1. R-3 Ba2BiSbO6(0001) on Pmn21 Cu2CdGeS4(110): r2SCAN+rVV10 with HSE06 band edges ΔEv (Ba2BiSbO6 relative to Cu2CdGeS4) -0.48 eV
2. InBN2 (P-4m2): r2SCAN meta-GGA volume 10 Å3/atom